DFT results

Q: What does PBE give for tetragonal Fe₂ZrSi₂ (I4/mmm, tetragonal)?
A: The unit cell volume (Z = 2) is 138.1 Å³.

Task: estimate the r2SCAN result for rhombohedral Sc₄RuPd₂Zn (R-3m, rhombohedral).
Answer: volume of the unit cell (hexagonal axes) 422.3 Å³ and number of formula units Z 3

Task: estimate the HSE06 result for Ba2SbZnN (P4/mmm).
Answer: cell volume V (Z = 1) 141.6 Å³

Q: What does BLYP give for cubic CrN (remark: not the ground state; doubtful)?
A: The unit cell volume is 75.06 Å³ and the number of formula units Z is 4.

Q: What does r²SCAN+rVV10 give for monoclinic Cs₃Dy₂US₆ (C2/m, monoclinic)?
A: The unit-cell volume (24 atoms) is 700.6 Å³.

Task: estimate the r2SCAN result for monoclinic CuMnGaS₃ (Cm, monoclinic).
Answer: cell volume V 234.2 Å³ and number of formula units Z 2

Task: estimate the r²SCAN+rVV10 result for rhombohedral PtAu₂Sn₄ (R-3m, rhombohedral).
Answer: volume of the unit cell (hexagonal axes) 476.7 Å³ and number of atoms in the cell 21

Q: What does r2SCAN give for Ta4CAs2N (P-3m1)?
A: The unit cell volume is 113.2 Å³ and the number of formula units Z is 1.

Task: estimate the r2SCAN result for orthorhombic ScRuB₂ (Pnma, orthorhombic).
Answer: unit-cell volume 179.0 Å³ and number of atoms in the cell 16

Task: estimate the r2SCAN result for ZrIrSn (P-62m).
Answer: unit cell volume 173.7 Å³ and number of formula units Z 3

Task: estimate the LAK result for NaO (P-62m).
Answer: volume of the unit cell 143.4 Å³ and number of atoms in the cell 12

Q: What does r2SCAN give for tetragonal SnO₂ (P4₂/nmc, tetragonal)?
A: The unit cell volume is 68.39 Å³ and the number of atoms in the cell is 6.

Q: What does r2SCAN give for tetragonal SrCaNi₂Si₂ (P4mm, tetragonal)?
A: The cell volume V (6 atoms) is 119.2 Å³ and the volume per atom is 19.87 Å³.

Q: What does HSE06 give for trigonal In₂B₄As₃N₃ (P3m1, trigonal)?
A: The unit cell volume (12 atoms) is 148.0 Å³.

Q: What does r2SCAN give for MgAs2O6 (P-31m)?
A: The volume of the conventional unit cell (9 atoms) is 89.64 Å³.

Task: estimate the r2SCAN result for MnPdGa4 (I4/mmm).
Answer: cell volume V (Z = 2) 204.0 Å³

Q: What does r2SCAN give for cubic Cs₂NaCdF₆ (Fm-3m, cubic)?
A: The unit-cell volume (40 atoms) is 709.1 Å³.

Q: What does PBE give for tetragonal WMoO₆ (P4/mmm, tetragonal)?
A: The conventional cell volume is 112.8 Å³, the number of formula units Z is 1 and the volume per atom is 14.10 Å³.

Q: What does PBE give for tetragonal TaNbBi₂ (P4mm, tetragonal)?
A: The cell volume is 102.3 Å³ and the number of formula units Z is 1.

Q: What does r2SCAN give for YMgAl4 (Immm)?
A: The cell volume (12 atoms) is 238.6 Å³.

Task: estimate the mBEEF result for VMo (Cmmm).
Answer: cell volume V 56.85 Å³, number of atoms in the cell 4 and volume per atom 14.21 Å³

Q: What does r2SCAN give for orthorhombic InAu₂Bi (Amm2, orthorhombic)?
A: The volume of the unit cell is 184.0 Å³, the number of atoms in the cell is 8 and the volume per atom is 23.00 Å³.

Task: estimate the SevenNet-l3i5 (machine-learned potential) result for BaSr5O6 (C2/m).
Answer: cell volume V (Z = 2) 441.6 Å³

Q: What does TM give for tetragonal TaTiPt₂ (P4/mmm, tetragonal)?
A: The volume of the unit cell (Z = 1) is 64.25 Å³.

Q: What does HSE06 give for triclinic Zn₃PbHg₂S₆ (P1, triclinic)?
A: The cell volume V (12 atoms) is 287.6 Å³.

Q: What does r²SCAN+rVV10 give for hexagonal Zr₃Ru₃Ge₂Si (P-62m, hexagonal)?
A: The cell volume V (9 atoms) is 145.1 Å³ and the volume per atom is 16.12 Å³.

Q: What does PBE give for trigonal CdHg₃Zn₂S₆ (P3m1, trigonal)?
A: The unit cell volume (12 atoms) is 293.7 Å³.

Task: estimate the MACE-MPA-0+D3(BJ) (machine-learned potential) result for SnSiO4 (C2).
Answer: unit cell volume (24 atoms) 429.1 Å³ and volume per atom 17.88 Å³

Task: estimate the PBEsol result for Sc15VReRu8Pt7 (R3m).
Answer: volume of the unit cell (hexagonal axes, 96 atoms) 1555 Å³

Q: What does r2SCAN give for tetragonal ZnCu₅ (P4/mmm, tetragonal)?
A: The cell volume (6 atoms) is 70.67 Å³ and the volume per atom is 11.78 Å³.

Q: What does r2SCAN give for tetragonal ScFeC₂ (P4/nmm, tetragonal)?
A: The conventional cell volume (Z = 2) is 82.80 Å³.

Task: estimate the RPBE result for cubic Zn₃O₄ (Fd-3m, cubic).
Answer: unit-cell volume 648.1 Å³ and number of formula units Z 8